Computed values

At the PET-OMAD-S (machine-learned potential) level, cubic NbWMo2 (space group F-43m) shows a unit cell volume (Z = 4) of 254.4 Å³ and a volume per atom of 15.90 Å³.
At the DFT-PBEsol level, hexagonal ScS (scandium monosulphide) (space group P63/mmc) shows a conventional cell volume (4 atoms) of 69.43 Å³.
At the rVV10 level, WF5 (space group C2/c) shows a conventional cell volume of 334.7 Å³, a number of formula units Z of 4 and a volume per atom of 13.95 Å³.
According to DFT (LDA), orthorhombic TiVW (space group Imma) has a conventional cell volume of 183.2 Å³ and a number of formula units Z of 4.
According to DFT-HSE06, Na2ZnGeO4 (space group I-4) has a unit cell volume (Z = 2) of 211.8 Å³.
According to DFT-PBEsol, hexagonal MnCo3 (space group P63/mmc) (remark: doubtful: the run may have ended in a false, metastable or unconverged electronic or spin state) has a unit cell volume (8 atoms) of 79.87 Å³ and a volume per atom of 9.984 Å³.
At the DFT-PBEsol level, orthorhombic TaSiC2 (space group Pmm2) shows a unit cell volume of 45.71 Å³ and a number of formula units Z of 1.
At the DFT-r2SCAN level, tetragonal CaSiAs2 (space group I-42d) shows a unit cell volume of 386.4 Å³, a number of atoms in the cell of 16 and a volume per atom of 24.15 Å³.
According to DFT (LDA), MoAl (space group R-3m) has a cell volume V (hexagonal axes, Z = 3) of 90.20 Å³.
According to r²SCANh, orthorhombic Cu2HgSiSeS3 (space group Pmn21) has a volume of the unit cell (Z = 2) of 319.4 Å³.
At the DFT-r2SCAN level, cubic Fr2TlRhF6 (space group Fm-3m) shows a unit cell volume of 806.0 Å³ and a number of formula units Z of 4.
At the r²SCAN+rVV10 level, hexagonal NiRh2Sb3 (space group P-6m2) shows a unit-cell volume of 219.5 Å³ and a number of atoms in the cell of 12.
At the DFT-PBEsol level, tetragonal Ti2CuAl (space group P4/mmm) shows a unit cell volume (4 atoms) of 58.90 Å³.
At the DFT-r2SCAN level, orthorhombic CuGe2N3 (space group Imm2) shows a unit cell volume (12 atoms) of 133.6 Å³.
At the HSE06+D3(BJ) level, rhombohedral VSn2Se6 (space group R-3) (remark: not the ground state; doubtful) shows a cell volume (hexagonal axes, Z = 3) of 611.0 Å³ and a volume per atom of 22.63 Å³.
According to DFT-r2SCAN, Mg2WN3 (space group C2/c) has a unit cell volume of 283.0 Å³ and a number of atoms in the cell of 24.
At the r²SCAN+rVV10 level, tetragonal NdSbSe (space group P4/nmm) shows a cell volume V (6 atoms) of 160.6 Å³.
At the DFT-PBEsol level, Sr2PbO4-type dicadmium stannate shows a volume of the conventional unit cell (Z = 2) of 177.0 Å³ and a volume per atom of 12.64 Å³.
According to DFT-HSE06, BiCd4O(BO3)3 (space group Cm) has a volume of the unit cell of 442.4 Å³, a number of atoms in the cell of 36 and a volume per atom of 12.29 Å³.
According to PET-OMat-S+D3(BJ) (machine-learned potential), tetragonal In4PSb3 (space group P-4m2) has a volume of the unit cell of 260.1 Å³, a number of formula units Z of 1 and a volume per atom of 32.51 Å³.
At the DFT-PBEsol level, rhombohedral HgS (mercury(II) sulfide) (space group R3m) shows a volume of the unit cell (hexagonal axes, 30 atoms) of 761.0 Å³.
According to DFT-r2SCAN, Ag11V12O36 (space group C2) has a volume of the unit cell of 1716 Å³ and a number of atoms in the cell of 118.
According to PET-OMAD-S (machine-learned potential), monoclinic In3BP2Sb2 (space group Cm) has a conventional cell volume (Z = 2) of 400.9 Å³ and a volume per atom of 25.05 Å³.
At the DFT-r2SCAN level, TiWN2 (space group P63/mmc) shows a volume of the unit cell (8 atoms) of 78.96 Å³.
According to PBE+U, monoclinic NiPd2O4 (space group C2/m) has a cell volume V (28 atoms) of 338.2 Å³ and a volume per atom of 12.08 Å³.
At the DFT (LDA) level, monoclinic LaSc2In3Te6 (space group Cm) shows a cell volume V (24 atoms) of 736.7 Å³.
According to DFT-PBE, hexagonal SiGe2C (space group P-6m2) has a conventional cell volume (8 atoms) of 129.0 Å³.
At the rev-vdW-DF2 level, orthorhombic ScBN2 (space group Pmmn) shows a cell volume V (Z = 2) of 76.72 Å³.
According to DFT-r2SCAN, orthorhombic Mg2OS (space group Pmmn) has a cell volume V of 110.2 Å³ and a number of formula units Z of 2.
At the MACE-MPA-0 (machine-learned potential) level, marcasite-type iron diselenide shows a volume of the conventional unit cell (6 atoms) of 97.95 Å³.
According to DFT-PBEsol, monoclinic ScS2 (space group C2/m) has a unit cell volume (Z = 4) of 227.4 Å³.
According to MACE-MPA-0 (machine-learned potential), tetragonal AlHfTaO6 (space group P42nm) has a cell volume (18 atoms) of 203.0 Å³ and a volume per atom of 11.28 Å³.